Formula	Space group	Case	Theory	Result
monoclinic GeAs₂O₅	P2₁	(001) slab	r²SCAN	surface formation energy 0.04 J/m2
InGa2Al2	P4/mbm	-	r²SCAN	occupation n_5s per In atom 1.2; DOS-weighted average of E − EF over occupied In 5s states -4.50 eV; occupation n_5p per In atom 1.6; DOS-weighted average of E − EF over occupied In 5p states -3.86 eV; occupation n_4s per Ga atom 1.2; DOS-weighted average of E − EF over occupied Ga 4s states -5.56 eV
rhombohedral MnIn₂GeO₆	R3	-	r2SCAN+U	mh* (ab plane) 5.2 mₑ; hole effective mass along the c axis 5.5 mₑ
CdCuGe2P3As	P1	-	MACE-MPA-0 (machine-learned potential)	heat of formation -0.08 eV per atom
orthorhombic BaCoF₅	P2₁2₁2₁	(110) slab, outermost layer half a layer of F, subsurface F, F, 2 F and BaCoF₂, from the bulk band edges	HSE06	surface electron affinity χ 5.45 eV
Ag16Mg7HgGe8O32	I-4	(112) surface	r²SCAN	surface formation energy 0.85 J/m2
rhombohedral RbAuZn₂	R3m	(011̄8) slab	r²SCAN	surface formation energy 0.53 J/m2
rhombohedral Pr₂Zn₁₇	R3̄m	-	r²SCAN	average net Bader charge per Pr atom 1.41 e; average net Bader charge per Zn atom -0.17 e
orthorhombic LaYRh₂In₄	Amm2	-	r²SCAN	electronic density of states at the Fermi level N(EF) 0.44 per eV per atom
rhombohedral ZrAgZn₁₇	R3m	-	r²SCAN	Zr-site Vzz 2.54 ×10²¹ V/m²; Zr-site field-gradient asymmetry parameter 0.00; size of the Zr NMR quadrupolar coupling CQ 10.8 MHz; highest Zr NQR frequency 3.24 MHz; Ag-site Vzz 4.13 ×10²¹ V/m²; Ag-site field-gradient asymmetry parameter 0.00
tetragonal InGeMoO₆	P4₂nm	-	r2SCAN+U	occupation n_4p per Ge atom 0.9; occupied Ge 4p band centre relative to the VBM -5.18 eV; occupation n_4d per Mo atom 3.5; occupied Mo 4d band centre relative to the VBM -3.98 eV; occupation n_2p per O atom 4.9; occupied O 2p band centre relative to the VBM -3.13 eV
LiCaAs	Pnma	-	a fit to the RPA's screening (on r2SCAN's bands)	screening parameter 1.19 Å⁻¹